Q: What does r²SCAN+rVV10 shifted to the HSE06 gap give for CsBiS₂ (space group R-3m)?
A: The refractive index at 589 nm (across c) is 3.10 and the refractive index at 589 nm (along c) is 2.80.

Task: estimate the HSE result for Hf₅TiCuTe₂ (space group Amm2).
Answer: energy of formation -0.40 eV/atom